When Nb4Ir5Al (space group P4/mmm, No. 123) is calculated with DFT-r2SCAN, the unscreened plasma energy of free electrons is 6.67 eV, the least unscreened plasma energy over polarisations is 5.54 eV, the sunlight absorbed by an opaque piece is 39 %, the daylight through a 10 nm film is 15 %, the width of hyperbolic range is 0.00 eV and the mean interband ε2 from 800 to 2500 nm is 20. When Ti3CrRh2 (space group Cmmm) is calculated with DFT-r2SCAN, the unscreened plasma energy of free electrons is 3.45 eV, the least unscreened plasma energy over polarisations is 2.95 eV, the lowest plasmon is 10.43 eV, the plasmonic quality −ε1/ε2 at 633 nm is 0.08, the sunlight absorbed by an opaque piece is 39 % and the daylight through a 10 nm film is 15 %. We ran DFT-r2SCAN on neptunium dodecaboride (space group Fm-3m, No. 225) and found that its unscreened plasma energy of free electrons is 3.88 eV, its sunlight absorbed by an opaque piece is 55 %, its daylight through a 10 nm film is 30 % and its mean interband ε2 from 800 to 2500 nm is 11. When NiCu3 (space group I4/mmm, No. 139) is calculated with DFT-r2SCAN, the unscreened plasma energy of free electrons is 5.08 eV, the least unscreened plasma energy over polarisations is 4.94 eV, the lowest plasmon is 10.83 eV, the plasmonic quality −ε1/ε2 at 633 nm is 0.54, the sunlight absorbed by an opaque piece is 31 % and the daylight through a 10 nm film is 25 %. We ran r2SCAN+rVV10 on Ca2ScHfSb4 (space group P2/m, No. 10) and found that its unscreened plasma energy of free electrons is 2.96 eV, its least unscreened plasma energy over polarisations is 2.23 eV, its lowest plasmon is 14.84 eV, its sunlight absorbed by an opaque piece is 58 %, its daylight through a 10 nm film is 47 % and its width of hyperbolic range is 0.00 eV. We ran DFT-r2SCAN on ZrPtZn (space group Pnma, No. 62) and found that its unscreened plasma energy of free electrons is 3.75 eV, its least unscreened plasma energy over polarisations is 2.90 eV, its lowest plasmon is 14.53 eV, its plasmonic quality −ε1/ε2 at 633 nm is 0.19, its sunlight absorbed by an opaque piece is 39 % and its daylight through a 10 nm film is 26 %. When MnRh4Al5 (space group P4/mmm) is calculated with DFT-r2SCAN, the unscreened plasma energy of free electrons is 4.01 eV, the least unscreened plasma energy over polarisations is 3.79 eV, the lowest plasmon is 19.73 eV, the plasmonic quality −ε1/ε2 at 633 nm is 0.07, the sunlight absorbed by an opaque piece is 45 % and the daylight through a 10 nm film is 33 %. When BaPd4Ge4 (space group I4/m, No. 87) is calculated with DFT-r2SCAN, the unscreened plasma energy of free electrons is 3.15 eV, the least unscreened plasma energy over polarisations is 2.77 eV, the lowest plasmon is 12.19 eV, the plasmonic quality −ε1/ε2 at 633 nm is 0.41, the sunlight absorbed by an opaque piece is 41 % and the daylight through a 10 nm film is 25 %. We ran DFT-r2SCAN on Ca2Ni3AgAs4 (space group P-4m2, No. 115) and found that its unscreened plasma energy of free electrons is 3.82 eV, its least unscreened plasma energy over polarisations is 2.93 eV, its lowest plasmon is 16.10 eV, its plasmonic quality −ε1/ε2 at 633 nm is 0.65, its sunlight absorbed by an opaque piece is 43 % and its daylight through a 10 nm film is 54 %. When Ca2Rh4GaGe3 (space group P-4m2) is calculated with DFT-r2SCAN, the unscreened plasma energy of free electrons is 4.16 eV, the least unscreened plasma energy over polarisations is 3.32 eV, the lowest plasmon is 13.93 eV, the plasmonic quality −ε1/ε2 at 633 nm is 0.48, the sunlight absorbed by an opaque piece is 37 % and the daylight through a 10 nm film is 32 %. We ran DFT-r2SCAN on Au4In3Si (space group Pmm2, No. 25) and found that its unscreened plasma energy of free electrons is 6.36 eV, its least unscreened plasma energy over polarisations is 5.21 eV, its lowest plasmon is 10.77 eV, its plasmonic quality −ε1/ε2 at 633 nm is 1.1, its sunlight absorbed by an opaque piece is 20 % and its daylight through a 10 nm film is 17 %.